Calculated properties

MgIn2Se4 (space group R-3m) | derived from a calculation of effective masses (r2SCAN on HSE06+D3's structure, without spin-orbit coupling) | average in-plane electron effective mass (r2SCAN) 0.14 m_e